DFT results

## AgInSeS in Cc
GW (G0W0 from r²SCAN) results
QP renormalization factor Z$_{VBM}$: 0.75
quasiparticle weight at the conduction band minimum: 0.78

## Sr2GdCu2RuO8 in P4/mbm
r²SCAN+U results
Sr 4d PDOS at E$_F$ (states/eV/Sr atom): 0.002
Gd 5d PDOS at E$_F$ (states/eV/Gd atom): 0.003
Gd 4f PDOS at E$_F$ (states/eV/Gd atom): 0.006
Cu 3d PDOS at E$_F$ (states/eV/Cu atom): 0.077
Ru 4d PDOS at E$_F$ (states/eV/Ru atom): 0.11
O 2p PDOS at E$_F$ (states/eV/O atom): 0.059

## Cs$_3$Rb$_5$(SH)$_4$I$_4$ in R3m
hybrid DFT (HSE06) results
computed minimum direct energy gap: 4.60 eV
computed energy gap including spin-orbit interaction: 4.44 eV

## Ti$_3$Fe$_2$Co in P-3m1
DFT (r2SCAN) results
number of electrons in occupied 3d states per Ti atom: 2.9
Ti 3d-band center vs. E$_F$ (occupied states): -2.18 eV
number of electrons in occupied 3d states per Fe atom: 6.9
Fe 3d-band center vs. E$_F$ (occupied states): -1.87 eV
number of electrons in occupied 3d states per Co atom: 7.8
Co 3d-band center vs. E$_F$ (occupied states): -2.46 eV

## Li$_2$Ba$_3$V$_2$O$_7$Cl$_4$ in C2/m
DFT (r2SCAN) results
electron effective mass m*: 10.00 m0

## PtNiF$_2$ in R-3m, (0001)-plane biaxial strain: +1.2%
rev-vdW-DF2 results
computed VBM–CBM gap: 0.00 eV

## C4H12Br4FeAs in F-43m
G0W0+BSE results
binding energy E$_b$ of the lowest-energy direct exciton: 2.392 eV
excitation energy of the lowest-lying bright excitonic state: 3.459 eV
index of refraction n at a wavelength of 589 nm accounting for electron-hole attraction: 1.646

## Sm2BiSb in R-3m
DFT (r2SCAN) results
remark: 4f moments left out
net magnetic moment μ: 0.00 μB/atom

## NiGe(001) (Pnma) on top of Cr$_2$O$_3$(01-12) (R-3c)
r²SCAN+rVV10 results
remark: this method failed a lab check: work of separation
W$_{sep}$: 1.11 J m⁻²

## Ca$_3$MgN in Pm-3m
WC results
atomic volume: 24.4 Å3/atom

## Sc$_{10}$Bi$_3$Te$_3$ in P-62m
DFT (r2SCAN) results
density of electronic states at ε$_F$: 0.50 per eV per atom

## RbNaMg$_2$As$_2$ in P4mm
DFT (r2SCAN) results
electron effective mass m*: 0.17 m0

## TiVMn in Imma
r²SCAN+SOC results
orbital magnetic moment of titanium with spins along the a axis: -0.008 μB
orbital magnetic moment of vanadium with spins along the a axis: -0.013 μB
orbital moment μ$_L$ of V for b-axis magnetisation: -0.011 μB

## Na$_3$Cr$_2$SbTe$_6$ in C2/m
r²SCAN+rVV10 results
ΔE$_f$: -0.65 eV atom⁻¹

## SrAl$_2$S$_4$ in I422
DFT (PBEsol) results
C$_{33}$: 127.4 GPa
C$_{44}$: 25.34 GPa
VRH Poisson's ratio: 0.240
polycrystalline longitudinal sound velocity: 5.109 km/s
shear sound speed (polycrystalline): 2.988 km/s
elastic Debye temperature θ$_D$: 348.3 K

## In$_4$Al$_3$P$_6$As in Cm, in the In$_4$Al$_3$P$_6$Sb lattice
hybrid DFT (HSE06) results
computed lowest direct bandgap: 1.998 eV

## ErMn$_{12}$ in I-4m2
DFT (r2SCAN) results
remark: metallic, and in good metals electrons carry most of the heat
K/μ: 1.09
longitudinal elastic wave velocity (v$_l$): 4.74 km/s
transverse speed of sound: 3.05 km/s
average sound speed v$_{avg}$: 3.34 km/s
Debye temperature θ$_D$: 397 K
κ$_L$,min: 0.96 W/(m K)

## SrBi$_2$O$_4$ in C2/m
evGW0@r²SCAN results
computed VBM–CBM gap: 3.86 eV

## BiAuTe$_2$ in R-3m
r²SCAN shifted to the HSE06 gap+SOC results
ordinary index n$_o$ at 589 nm (E ⊥ c): 4.25
index of refraction for c-polarized light (589 nm): 5.72

## Mo$_3$S$_4$SeTe in Cm
rVV10 results
ΔE$_f$: -0.77 eV atom⁻¹

## Ca2Mg2GeSi in P4mm, Mg vacancy, in the growth that favours it most
r²SCAN with HSE06 band edges results
defect formation energy E^f for a mid-gap Fermi level: 1.32 eV

## ZnGeO$_3$ ilmenite, substitutional F impurity at the O site, at the chemical potential limit most favorable to the defect
r²SCAN with HSE06 band edges results
formation energy at the VBM for charge state +1: -2.70 eV
formation energy at the VBM for charge state 0: 1.70 eV

## SrNi$_2$Ir in R-3m
DFT (r2SCAN) results
nearest-neighbour Ni–Ir distance: 2.42 Å
nearest-neighbour Sr–Ni distance: 2.85 Å

## HfCuSi$_2$ in P4/nmm
DFT (r2SCAN) results
temperature coefficient of resistivity at 300 K: 0.39 % per K
resistivity ρ at T = 77 K: 2.3 micro-ohm cm
lowest 8 nm nanowire resistivity among the three axes at 300 K: 34 micro-ohm cm
current-weighted electron mean free path at 300 K: 8.2 nm
Drude scattering time τ at 300 K: 12 fs
electronic part of the thermal conductivity at 300 K derived from the electrical resistivity via the W–F law: 36 W/(m K)

## Y3Ir2Au in P4/mmm
DFT (r2SCAN) results
avg. Bader charge (Y): 1.70 e
avg. Bader charge (Ir): -1.84 e
avg. Bader charge (Au): -1.42 e

## Ba$_2$Cu$_4$Sb$_3$As in P-4m2
DFT (r2SCAN) results
avg. Bader charge (Ba): 1.27 e
avg. Bader charge (Cu): -0.05 e
avg. Bader charge (Sb): -0.57 e
avg. Bader charge (As): -0.63 e

## TlCe(CO$_3$)$_2$ in C2/c
r²SCAN+U results
spontaneous magnetization: 0.079 T

## Fe$_5$Sn(PO$_4$)$_6$ in R3
r²SCAN+U shifted to the HSE06 gap results
computed excess of the optical onset over the energy gap: 0.01 eV
energy at which direct absorption first reaches 10 per micrometre: 3.18 eV
optical absorption coefficient for vertical transitions at a wavelength of 589 nm: 0.00 per μm
photovoltaic efficiency limit of a 0.5 μm film from direct optical transitions: 8.4 %

## (1 2 1) SrTa$_4$C$_4$ surface in I4/m
DFT (PBEsol) results
work function Φ: 4.20 eV

## Mg$_5$Sn$_4$Bi in P4/mmm
DFT (r2SCAN) results
maximum ρλ over the transport axes: 14.4 ×10⁻¹⁶ Ω m²

## (3 3 1) pyrochlore Ca$_2$Ir$_2$O$_7$ surface
r²SCAN+rVV10 results
specific surface energy: 1.62 J m⁻²

## BaPdSb in P6$_3$/mmc
DFT (r2SCAN) results
ρ$_{calc}$: 6.693 g/cm3
average nearest-neighbor distance: 2.980 Å
lattice parameter a: 4.598 Å
unit cell dimension c: 9.904 Å
average distance from the Ba site to its 12 nearest neighbors: 3.630 Å